First-principles data

When Sc2Mn3Fe in #194 is calculated with GGA-PBEsol, the net magnetic moment is 1.42 μB/formula unit.

We ran r2SCAN+rVV10 on Be2C in Fm-3m and found that its net magnetic moment is 0.00 μB/formula unit.